Computed values

We ran DFT (r2SCAN) on IrZn<sub>2</sub> (space group I4/mmm) and found that its mean Bader charge (Ir) is -0.89 e and its mean Bader charge (Zn) is 0.44 e.
When LaPd2Ga (space group Pnma) is calculated with DFT (r2SCAN), the mean Bader charge (La) is 1.52 e, the mean Bader charge (Pd) is -0.82 e and the mean Bader charge (Ga) is 0.12 e.
We ran DFT (r2SCAN) on AgH2As3O9 (space group P-1) and found that its mean Bader charge (Ag) is 0.79 e, its mean Bader charge (H) is 0.66 e, its mean Bader charge (As) is 2.86 e and its mean Bader charge (O) is -1.19 e.
When vanadium oxydifluoride (VOF<sub>2</sub>) (space group P3<sub>1</sub>) is calculated with r2SCAN+U, the mean Bader charge (V) is 2.30 e, the mean Bader charge (O) is -0.88 e and the mean Bader charge (F) is -0.71 e.
When SrPbHg<sub>2</sub>F<sub>8</sub> (space group I-4m2) is calculated with DFT (r2SCAN), the mean Bader charge (Sr) is 1.73 e, the mean Bader charge (Pb) is 1.63 e, the mean Bader charge (Hg) is 1.36 e and the mean Bader charge (F) is -0.76 e.
When Mg<sub>6</sub>Pt<sub>5</sub>Ga (space group Immm) is calculated with DFT (r2SCAN), the mean Bader charge (Mg) is 1.60 e, the mean Bader charge (Pt) is -1.88 e and the mean Bader charge (Ga) is -0.22 e.
When USr2F8 (space group C2/m) is calculated with r2SCAN+U, the mean Bader charge (Sr) is 1.74 e, the mean Bader charge (U) is 2.91 e and the mean Bader charge (F) is -0.80 e.
We ran DFT (r2SCAN) on ordered CsHg<sub>0.5</sub>Zn<sub>0.5</sub>F<sub>3</sub> (space group Fm-3m) and found that its mean Bader charge (Cs) is 0.92 e, its mean Bader charge (Hg) is 1.30 e, its mean Bader charge (Zn) is 1.52 e and its mean Bader charge (F) is -0.78 e.
When AgCuScCl<sub>6</sub> (space group C2/c) is calculated with r2SCAN+U, the mean Bader charge (Ag) is 0.69 e, the mean Bader charge (Cu) is 1.02 e, the mean Bader charge (Sc) is 2.01 e and the mean Bader charge (Cl) is -0.62 e.
We ran DFT (r2SCAN) on AlLaGeO5 (space group C2/c) and found that its mean Bader charge (La) is 2.21 e, its mean Bader charge (Al) is 2.60 e, its mean Bader charge (Ge) is 2.43 e and its mean Bader charge (O) is -1.45 e.
We ran r2SCAN+rVV10 on SmK2P2S7 (space group C2) and found that its mean Bader charge (K) is 0.85 e, its mean Bader charge (Sm) is 1.97 e, its mean Bader charge (P) is 1.51 e and its mean Bader charge (S) is -0.96 e.
We ran DFT (r2SCAN) on Fe5Pt (space group Cmmm) and found that its mean Bader charge (Fe) is 0.25 e and its mean Bader charge (Pt) is -1.27 e.
When Sc<sub>5</sub>In<sub>2</sub>Si (space group I4/mcm) is calculated with DFT (r2SCAN), the mean Bader charge (Sc) is 1.31 e, the mean Bader charge (In) is -2.29 e and the mean Bader charge (Si) is -1.97 e.
When LaAg<sub>8</sub>In<sub>3</sub> (space group P3m1) is calculated with DFT (r2SCAN), the mean Bader charge (La) is 1.50 e, the mean Bader charge (Ag) is -0.25 e and the mean Bader charge (In) is 0.16 e.
When Sc<sub>2</sub>TiIn<sub>3</sub> (space group Cmmm) is calculated with DFT (r2SCAN), the mean Bader charge (Sc) is 1.24 e, the mean Bader charge (Ti) is 0.86 e and the mean Bader charge (In) is -1.11 e.
We ran r2SCAN+rVV10 on ordered RuI<sub>2.5</sub>Br<sub>0.5</sub> (space group Amm2) and found that its mean Bader charge (Ru) is 0.51 e, its mean Bader charge (I) is -0.14 e and its mean Bader charge (Br) is -0.32 e.
When MgZrNiIr (space group F-43m) is calculated with DFT (r2SCAN), the mean Bader charge (Mg) is 1.59 e, the mean Bader charge (Zr) is 1.64 e, the mean Bader charge (Ni) is -0.87 e and the mean Bader charge (Ir) is -2.36 e.
We ran r2SCAN+rVV10 on KAu<sub>2</sub>AsS<sub>4</sub> (space group I222) and found that its mean Bader charge (K) is 0.85 e, its mean Bader charge (Au) is 0.13 e, its mean Bader charge (As) is 1.12 e and its mean Bader charge (S) is -0.56 e.
We ran r2SCAN+rVV10 on TlSO2Cl (space group P2_1) and found that its mean Bader charge (Tl) is 0.81 e, its mean Bader charge (S) is 2.37 e, its mean Bader charge (Cl) is -0.57 e and its mean Bader charge (O) is -1.30 e.
We ran r2SCAN+U on AlTiV<sub>2</sub>O<sub>6</sub> (space group R3) and found that its mean Bader charge (Al) is 2.59 e, its mean Bader charge (Ti) is 2.29 e, its mean Bader charge (V) is 1.80 e and its mean Bader charge (O) is -1.41 e.
We ran DFT (r2SCAN) on CaBiMgO<sub>4</sub> (space group Imma) and found that its mean Bader charge (Ca) is 1.58 e, its mean Bader charge (Bi) is 2.15 e, its mean Bader charge (Mg) is 1.76 e and its mean Bader charge (O) is -1.37 e.
When Cu<sub>3</sub>Co<sub>4</sub>ZrO<sub>12</sub> (space group Immm) is calculated with r2SCAN+U, the mean Bader charge (Cu) is 1.26 e, the mean Bader charge (Co) is 1.57 e, the mean Bader charge (Zr) is 2.65 e and the mean Bader charge (O) is -1.06 e.
When C<sub>4</sub>H<sub>6</sub>ON<sub>2</sub>S<sub>2</sub> (space group P-1) is calculated with r2SCAN+rVV10, the mean Bader charge (C) is 0.43 e, the mean Bader charge (H) is 0.12 e, the mean Bader charge (O) is -1.15 e, the mean Bader charge (N) is -0.82 e and the mean Bader charge (S) is 0.18 e.
When Ti<sub>8</sub>AuSn<sub>2</sub> (space group C2/m) is calculated with DFT (r2SCAN), the mean Bader charge (Ti) is 0.59 e, the mean Bader charge (Au) is -1.80 e and the mean Bader charge (Sn) is -1.47 e.